| Compound | Space group | Case | Method | Remark | Result |
|---|---|---|---|---|---|
| Zn3Pd2Y2 | C2/m, no. 12 | - | DFT (r2SCAN) | - | real part ε1 of the complex permittivity for 633 nm light -8.2; imaginary part of the dielectric constant at a wavelength of 633 nm 17 |
| Al2Sc6NO | Fm-3m, no. 225 | - | hybrid DFT (HSE06) | - | K0 113 GPa |
| galena (PbS) | Fm-3m, no. 225 | substitutional Tl on the Pb site (Tl_Pb), growth conditions most conducive to defect formation | r2SCAN+rVV10 with HSE06 band edges | - | defect formation energy E^f for a mid-gap Fermi level -0.23 eV |
| BaSr2PbO5 | Immm | - | DFT (r2SCAN) | - | dNN(Pb–O) 2.09 Å; dNN(Sr–O) 2.42 Å; dNN(Ba–O) 3.06 Å |
| C8H10Cl2MnN4O2 | C2/c, no. 15 | (010) surface plane, terminated by 2 Cl over 4 H (out of C2H4N2), 2 H, 2 O (out of MnC2H2O2), MnC2H2 (out of MnC2H2O2), C2N2 (out of C2H4N2) and 2 C, from the bulk band edges | hybrid DFT (HSE06) | - | surface ionization potential 6.98 eV |
| Cs2ScPuBr6 | Fm-3m | - | r2SCAN+rVV10 | - | Sc atomic magnetic moment μ(Sc) 0.63 μB; Pu atomic magnetic moment μ(Pu) 5.43 μB |
| CuGaTe1.792S0.208 | I-42d | random alloy | r2SCAN+rVV10 | - | ΔEf -0.34 eV atom⁻¹ |
| Sr3Au3Zn2 | Cmcm | - | DFT (r2SCAN) | - | bare plasma frequency ωpl 3.23 eV; root mean square (RMS) electron velocity on the Fermi surface 4.17 ×10⁵ m/s; product of electrical resistivity ρ and carrier mean free path λ 21.9 ×10⁻¹⁶ Ω m²; ħω_p,min 2.49 eV; Drude plasma energy (maximum over directions) 3.75 eV; product of bulk resistivity and mean free path (ρ0λ) along the optimal axis 16.9 ×10⁻¹⁶ Ω m² |
| LaTeCl | P4/nmm, no. 129 | conduction electrons | HSE06 with spin–orbit coupling | - | Seebeck coefficient α for a doping density of 1e+18/cm³ at 300 K -377 uV/K; Seebeck coefficient α for a doping density of 1e+19/cm³ at 300 K -189 uV/K; Seebeck coefficient α for a doping density of 1e+20/cm³ at 300 K -56 uV/K |
| LaAg3(CN)6·3H2O | P63/mcm, no. 193 | - | r2SCAN+rVV10 | - | Ag 4d orbital occupancy per atom 9.7; silver 4d band centre (filled states only, valence band top at zero) -3.19 eV; La 5d orbital occupancy per atom 1.2; lanthanum 5d band centre (filled states only, valence band top at zero) -4.79 eV; La 4f orbital occupancy per atom 0.2; lanthanum 4f band centre (filled states only, valence band top at zero) -3.95 eV |
| TiB2(10-11) grown on rhombohedral Ga2O3(0001) | - | - | r2SCAN+rVV10 | this method failed a lab check: work of separation | W_sep 1.59 J/m² |
| Ruddlesden-Popper SrLa2Al2O7 | I4/mmm | - | DFT (r2SCAN) | - | Fröhlich coupling constant α for electrons 2.78; electron polaron stabilization energy 194 meV; polaronic electron mass 1.6 m_e; hole polaron coupling constant (Froehlich alpha) 4.31; polaronic binding energy of a hole 309 meV; effective longitudinal optical phonon frequency 67 meV |
| AuPtSr | Imma, no. 74 | - | DFT (r2SCAN) | - | absorption cross section per unit volume of a small sphere in water from 400 to 700 nm 21 μm²/μm³; absorption cross section per unit volume of a small sphere in water from 700 to 1350 nm 4.4 μm²/μm³ |
| Sn3AsS6 | P21/m, no. 11 | - | r2SCAN+rVV10 | - | Fermi-level density of states 0.23 per eV per atom |
| Al4CoY | Cmcm, no. 63 | - | DFT (r2SCAN) | - | ρ × λ (worst axis) 42.9 ×10⁻¹⁶ Ω m² |
| Ga2TiF8 | C2/m, no. 12 | substitutional Ge on the Ga site (Ge_Ga), 1 of 6 replaced | r2SCAN+rVV10 | - | total spin magnetic moment of the cell 1 μB; largest atomic spin magnetic moment 0.551 μB |
| VSnSbO6 | P42nm, no. 102 | - | hybrid DFT (HSE06) | - | theoretical energy band gap 2.49 eV |
| CdPbAsSb | I212121 | - | DFT (PBEsol) | - | ΔEf 0.11 eV atom⁻¹ |
| Be2AcNaH8 | P-3, no. 147 | - | DFT (r2SCAN) | - | volume 11.7 Å³ per atom |
| half-Heusler RuZrTe | - | T/K = 600 | DFT (r2SCAN) | - | cubic force at classical thermal amplitudes (% of harmonic) 18; four-phonon percentage of the total scattering rate of heat-carrying phonons 9; percentage of lattice thermal conductivity from wave-like tunnelling 1 |
| Cmcm FeAl6(100) on Pna21 LiB3O5(100) | - | - | r2SCAN+rVV10 | this method failed a lab check: work of separation | W_sep 0.732 J/m² |
| MgSr6Ba3 | P21/m, no. 11 | - | DFT (r2SCAN) | - | number of interstitial electrons per formula unit 0.36 |
| tetragonal GeO2(100) grown on BaGeO3(001) | - | - | r2SCAN+rVV10 | - | W_sep 1.03 J/m²; shortest distance across the interface 1.92 Å; interface dipole potential step ΔV 3.76 eV |
| Hf3TaCN3 | Pm-3m | - | DFT (r2SCAN) | - | density of states within about 0.2 eV of the Fermi energy 0.296 states/eV per atom |